Computed values

DFT-r2SCAN run on orthorhombic Ca3Ag4Au4 (Immm, no. 71) finished: cell volume V = 490.4 Å³, number of formula units Z = 2
r²SCAN+rVV10 run on Cs2LiGaP2 (Ibam) finished: cell volume V (24 atoms) = 640.6 Å³
DFT-PBEsol run on trigonal Nb2CoCuSn2 (P3m1, no. 156) finished: cell volume V = 98.53 Å³, number of atoms in the cell = 6
DFT-r2SCAN run on ilmenite-type MgSnO3 (R-3) finished: cell volume V (hexagonal axes, Z = 6) = 338.7 Å³
PET-OMat-S (machine-learned potential) run on Y2IrPd3 (R-3m) finished: cell volume V (hexagonal axes, Z = 3) = 336.2 Å³, volume per atom = 18.68 Å³
DFT-r2SCAN run on orthorhombic CdTi2O5 (Cmcm, no. 63) finished: cell volume V = 397.8 Å³, number of atoms in the cell = 32
r²SCAN+rVV10 run on K2NaSbSeS3 (Cm) finished: cell volume V = 430.4 Å³, number of formula units Z = 2, volume per atom = 26.90 Å³
SevenNet-0 (machine-learned potential) run on orthorhombic Co5Ni3Ru2 (Amm2, no. 38) finished: cell volume V (Z = 2) = 229.0 Å³
DFT-PBE run on Ca2FeO3Cl (P4/nmm) finished: cell volume V = 210.8 Å³, number of formula units Z = 2
MACE-MPA-0 (machine-learned potential) run on trigonal Cd6SeTe5 (P3m1, no. 156) finished: cell volume V = 428.3 Å³, number of formula units Z = 1, volume per atom = 35.69 Å³
DFT-PBEsol run on trigonal In2AlAs2Sb (P3m1, no. 156) finished: cell volume V (6 atoms) = 169.8 Å³
DFT-PBEsol run on WTiC2 (P31m) finished: cell volume V = 132.1 Å³, number of formula units Z = 3
rVV10 run on orthorhombic CaBi2 (Cmcm, no. 63) finished: cell volume V = 383.3 Å³, number of atoms in the cell = 12
MACE-MPA-0+D3(BJ) (machine-learned potential) run on monoclinic CdHg2Se3 (Cc, no. 9) finished: cell volume V = 707.0 Å³, number of formula units Z = 4
r²SCAN+rVV10 run on YBi2SbTe6 (R3m) finished: cell volume V (hexagonal axes) = 1028 Å³, number of formula units Z = 3, volume per atom = 34.25 Å³
DFT-PBE run on tetragonal Si2CGe (P-4m2, no. 115) finished: cell volume V = 61.15 Å³, number of atoms in the cell = 4
WC run on cubic copper (Fd-3m, no. 227) finished: cell volume V (24 atoms) = 288.5 Å³, volume per atom = 12.02 Å³
MACE-MPA-0 (machine-learned potential) run on tetragonal Zr2V3C2N3 (I4mm, no. 107) finished: cell volume V = 213.0 Å³, number of formula units Z = 2, volume per atom = 10.65 Å³
PET-MAD-S 1.6 (machine-learned potential) run on orthorhombic Ga2AsSb (Ima2, no. 46) finished: cell volume V = 826.0 Å³, number of formula units Z = 8
DFT (LDA) run on SbGaN2 (P-4m2) finished: cell volume V = 56.63 Å³, number of formula units Z = 1
SevenNet-0 (machine-learned potential) run on MgHgSe2 (R3m) finished: cell volume V (hexagonal axes) = 346.3 Å³, number of formula units Z = 3
r²SCAN+rVV10 run on BiAsTe3 (Fdd2) finished: cell volume V (Z = 16) = 2698 Å³
DFT-r2SCAN run on rhombohedral silver(I) hexafluoroantimonate (R-3, no. 148) finished: cell volume V (hexagonal axes) = 379.4 Å³, number of formula units Z = 3
SCAN+rVV10 run on rhombohedral SbRhF6 (R-3, no. 148) finished: cell volume V (hexagonal axes) = 329.6 Å³, number of atoms in the cell = 24